Crystal  Space group  Case  Theory  Result
Pt2HfAl  P63/mmc  -  r²SCAN  hull distance 0.0 meV atom⁻¹; atomisation energy per atom 6.56 eV atom⁻¹; density of states at the Fermi energy 0.42 per eV per atom; unrenormalized Sommerfeld coefficient γ_0 3.96 mJ/(mol K²); mass per unit volume 14.61 g/cm^3; ΔE_f with SOC -1.226 eV atom⁻¹
V2Mn3Al  Cmmm  -  PBEsol+DMFT  electronic specific heat coefficient 48.360 mJ/(mol K²)
BaEu₂PtO₅  P-4b2  -  r²SCAN  molar heat capacity at constant volume at 50 K 53.1 J/(mol K); molar heat capacity at constant volume at 100 K 112.5 J/(mol K); molar heat capacity at constant volume at 200 K 169.2 J/(mol K); molar heat capacity at constant volume at 298 K 192.6 J/(mol K); molar heat capacity at constant volume at 600 K 215.1 J/(mol K); molar heat capacity at constant volume at 1000 K 220.5 J/(mol K)
Mo₂BeB  Amm2  element: Mo  r²SCAN, harmonic, at constant volume  harmonic vibrational heat capacity at 298 K calculated with r2SCAN 72.0 J/(mol K)